Calculated properties

With HSE06 with spin–orbit coupling, we obtain for the GaAs/In0.1875Al0.3125Ga0.5As0.875P0.125 heterojunction, (001) orientation, at the in-plane lattice constant of GaAs a conduction band offset of In0.1875Al0.3125Ga0.5As0.875P0.125 with respect to GaAs of 0.194 eV, a valence band offset of GaAs with respect to In0.1875Al0.3125Ga0.5As0.875P0.125 of 0.158 eV, a computed band gap of GaAs of 1.304 eV and a computed band gap of In0.1875Al0.3125Ga0.5As0.875P0.125 of 1.656 eV. With HSE06 with spin–orbit coupling, we obtain for the GaSb0.75As0.25/In0.875Al0.125As0.125P0.875 heterojunction, (001) orientation, at the in-plane lattice constant of InP a conduction band offset of In0.875Al0.125As0.125P0.875 with respect to GaSb0.75As0.25 of -0.205 eV, a valence band offset of GaSb0.75As0.25 with respect to In0.875Al0.125As0.125P0.875 of 1.03 eV, a computed band gap of GaSb0.75As0.25 of 0.634 eV and a computed band gap of In0.875Al0.125As0.125P0.875 of 1.46 eV. Calculations on the Ga0.625In0.375As/In0.8125Al0.125Ga0.0625As0.0625P0.9375 heterojunction, (001) orientation, at the in-plane lattice constant of Ga0.625In0.375As with HSE06 with spin–orbit coupling yield a conduction band offset of In0.8125Al0.125Ga0.0625As0.0625P0.9375 with respect to Ga0.625In0.375As of 0.407 eV, a valence band offset of Ga0.625In0.375As with respect to In0.8125Al0.125Ga0.0625As0.0625P0.9375 of 0.475 eV, a computed band gap of Ga0.625In0.375As of 0.743 eV and a computed band gap of In0.8125Al0.125Ga0.0625As0.0625P0.9375 of 1.62 eV. Calculations on the LaSc0.25Al0.75O3/NaTaO3 heterojunction, (001) orientation, at the in-plane lattice constant of SrTiO3 with a dielectric-dependent hybrid with spin–orbit coupling (remark: this method failed a lab check: barrier for electrons) yield a conduction band offset of NaTaO3 with respect to LaSc0.25Al0.75O3 of -1.932 eV. With HSE06 with spin–orbit coupling, we obtain for the ZnSe/Zn0.9375Hg0.0625Se heterojunction, (001) orientation, at the in-plane lattice constant of GaAs a conduction band offset of Zn0.9375Hg0.0625Se with respect to ZnSe of -0.170 eV, a valence band offset of ZnSe with respect to Zn0.9375Hg0.0625Se of -0.0750 eV, a computed band gap of ZnSe of 2.32 eV and a computed band gap of Zn0.9375Hg0.0625Se of 2.07 eV. Calculations on the Ge0.875Si0.125/Ge heterojunction, (001) orientation, at the in-plane lattice constant of Si0.25Ge0.75 with HSE06 with spin–orbit coupling yield a conduction band offset of Ge with respect to Ge0.875Si0.125 of -0.0245 eV, a valence band offset of Ge0.875Si0.125 with respect to Ge of -0.128 eV, a computed band gap of Ge0.875Si0.125 of 0.856 eV and a computed band gap of Ge of 0.704 eV. With HSE06 with spin–orbit coupling, we obtain for the Al0.8125In0.1875As/Ge0.90625Si0.09375 heterojunction, (110) orientation, at the in-plane lattice constant of Ge (remark: this method failed a lab check: barrier for electrons) a conduction band offset of Ge0.90625Si0.09375 with respect to Al0.8125In0.1875As of -0.093 eV. Calculations on the Pb0.5Ca0.5TiO3/La0.5Y0.5Sc0.5In0.5O3 heterojunction, (001) orientation, at the in-plane lattice constant of KTaO3 with a dielectric-dependent hybrid with spin–orbit coupling (remark: this method failed a lab check: barrier for electrons) yield a conduction band offset of La0.5Y0.5Sc0.5In0.5O3 with respect to Pb0.5Ca0.5TiO3 of 2.748 eV.